Calculated properties

Task: estimate the r2SCAN result for SrPd2As2P2 [Immm].
Answer: mean distance from As to its 4 nearest neighbours 2.407 Å